First-principles data

formula; symmetry; method; remark; conventional cell volume (Z = 2) [Å³]
VPd2Ge (vanadium palladium germanide); I4/mmm; PBEsol; not the ground state; 113.2